First-principles data

Formula & Space group & Theory & Result \\
\hline
BeZnSn₂As₄ & I4̄ & PBEsol & volume of the conventional unit cell (16 atoms) 374.6 Å³ \\
BiScO₃ & R3c & HSE06 & conventional cell volume (hexagonal axes) 418.2 Å³; number of atoms in the cell 30 \\
ZrGe₂SiO₈ & C2 & MACE-MPA-0 (machine-learned potential) & cell volume (24 atoms) 433.3 Å³ \\
Y3FeNi & C2/m & LDA & cell volume V 416.4 Å³; number of formula units Z 4 \\
Ir2NiAg3 & C2/m & r2SCAN+rVV10 & unit cell volume (Z = 2) 176.8 Å³; volume per atom 14.73 Å³ \\
ordered Si₀.₅Ge₀.₅ & P3m1 & GFN1-xTB (tight binding) & unit-cell volume 184.8 Å³; number of atoms in the cell 8 \\
SrTeF₆ & Fm3̄m & WC & cell volume (32 atoms) 729.2 Å³ \\
NdNi2Sn2 & P4/nmm & r2SCAN & unit-cell volume (Z = 2) 197.4 Å³ \\
Sr₄MnFeO₆ & Cc & PBE+U & unit cell volume (Z = 4) 764.6 Å³; volume per atom 15.93 Å³ \\
PdAu2In3 & R3m & r2SCAN & unit cell volume (hexagonal axes) 398.6 Å³; number of formula units Z 3; volume per atom 22.14 Å³ \\
K₆Si₂O₇ & P2₁/c & PBE & unit cell volume (Z = 2) 532.6 Å³ \\
HfTaNbAl₉ & Fmm2 & GAM & unit cell volume (48 atoms) 761.1 Å³; volume per atom 15.86 Å³ \\